Simulation summary

r2SCAN0 run on K4Cu4Se3S (Imm2) (remark: doubtful: it includes the strain energy of another functional's geometry) finished: energy of mixing from KCuSe and KCuS in the P63/mmc structure = 3.933 meV/atom